Simulation summary

crystal, space group, theory, result
Ag2NpI8, C2/m, r²SCAN+rVV10, average Bader volume per Ag atom 22.1 Å^3; average Bader volume per Np atom 21.0 Å^3; average Bader volume per I atom 46.7 Å^3
Ta3B2, P4/mbm, r²SCAN, average Bader volume per Ta atom 13.7 Å^3; average Bader volume per B atom 10.9 Å^3
PdIrLa₂P₂, "P-6m2, No. 187", r²SCAN, average Bader volume per La atom 20.7 Å^3; average Bader volume per Ir atom 23.1 Å^3; average Bader volume per Pd atom 20.6 Å^3; average Bader volume per P atom 20.4 Å^3
Zn₃Au₂Y, "C2/m, No. 12", r²SCAN, average Bader volume per Y atom 15.5 Å^3; average Bader volume per Au atom 25.2 Å^3; average Bader volume per Zn atom 14.4 Å^3
Ti11Co4In9, Cmmm, r²SCAN, average Bader volume per Ti atom 12.2 Å^3; average Bader volume per Co atom 17.7 Å^3; average Bader volume per In atom 23.1 Å^3
Fe₄ZrGe₂, "Pnnm, No. 58", r²SCAN, average Bader volume per Zr atom 14.7 Å^3; average Bader volume per Fe atom 12.4 Å^3; average Bader volume per Ge atom 17.8 Å^3
FrAuPo, Pmma, r²SCAN+rVV10, average Bader volume per Fr atom 44.3 Å^3; average Bader volume per Au atom 31.4 Å^3; average Bader volume per Po atom 49.4 Å^3
double perovskite FeSr₂SbO₆, "P2₁/c, No. 14", r²SCAN+U, average Bader volume per Sr atom 15.7 Å^3; average Bader volume per Fe atom 7.4 Å^3; average Bader volume per Sb atom 8.6 Å^3; average Bader volume per O atom 12.9 Å^3